Calculated properties

r²SCAN+U run on VMoO3 (space group R-3) finished: unit cell volume (hexagonal axes, 30 atoms) = 331.2 Å³
r²SCAN+U run on NaLiMoCl6 (space group P-31c) finished: unit cell volume (18 atoms) = 425.9 Å³
PBEsol run on ordered Mg0.125Zn0.875O (space group Cm) finished: unit cell volume (32 atoms) = 379.5 Å³
r²SCAN+rVV10 run on lutetium scandate (space group Pnma) finished: unit cell volume (20 atoms) = 235.9 Å³
PET-OMat-S (machine-learned potential) run on AuGePSe (space group R3m) finished: volume of the unit cell (hexagonal axes) = 285.2 Å³, number of atoms in the cell = 12
PET-OMAD-S (machine-learned potential) run on Al5Ga3N6Sb2 (space group Cm) finished: volume of the unit cell = 454.4 Å³, number of formula units Z = 2, volume per atom = 14.20 Å³
r²SCAN-L run on TaCo2Ni (space group P4/mmm) finished: unit cell volume (Z = 1) = 48.00 Å³
PBEsol run on Lu2ScTaO7 (space group Ama2) finished: volume of the conventional unit cell (Z = 4) = 535.8 Å³
PET-OMat-S (machine-learned potential) run on SnPb3SSe2Te (space group Pmm2) finished: cell volume = 240.8 Å³, number of formula units Z = 1
PET-OMat-S (machine-learned potential) run on galena (lead sulfide) finished: volume of the conventional unit cell = 216.3 Å³, number of atoms in the cell = 8
r²SCAN+rVV10 run on silver indium telluride (space group P-4m2) finished: cell volume V = 133.6 Å³, number of formula units Z = 1
GFN1-xTB (tight binding) run on WZ gallium arsenide finished: volume of the conventional unit cell = 96.30 Å³, number of formula units Z = 2, volume per atom = 24.08 Å³
r2SCAN run on BaPd2Al (space group Pmmn) finished: cell volume (8 atoms) = 191.2 Å³, volume per atom = 23.90 Å³
r2SCAN run on gadolinium aluminum garnet (Gd3Al5O12) finished: conventional cell volume (Z = 8) = 1774 Å³
r2SCAN run on Sr3MgGeP4 (space group C2) finished: cell volume V (Z = 4) = 928.8 Å³
PBEsol run on CoPd7As2 (space group I4/mmm) finished: unit-cell volume (Z = 2) = 306.4 Å³
r2SCAN run on MnCo3Al2 (space group P4/mmm) finished: unit cell volume = 69.00 Å³, number of formula units Z = 1
r2SCAN run on CuAg (space group Pmma) finished: unit cell volume = 57.87 Å³, number of atoms in the cell = 4
r2SCAN run on Ca2Rh5Ga4 (space group Fmmm) finished: unit cell volume = 799.9 Å³, number of atoms in the cell = 44, volume per atom = 18.18 Å³
EAM (force field) run on Co4PdPt3 (space group Cm) finished: conventional cell volume (Z = 2) = 203.6 Å³
PBEsol run on alpha-PbO2-type tin dioxide finished: cell volume V (12 atoms) = 143.2 Å³, volume per atom = 11.93 Å³
PBEsol run on Ba2NiZn (space group R3m) finished: unit cell volume (hexagonal axes, Z = 3) = 401.1 Å³
PBEsol run on Pd2AuSn4 (space group R-3m) finished: unit cell volume (hexagonal axes, Z = 3) = 452.7 Å³
r²SCAN+D3 run on Ba3N (space group P63/mcm) finished: unit cell volume (Z = 2) = 358.2 Å³, volume per atom = 44.78 Å³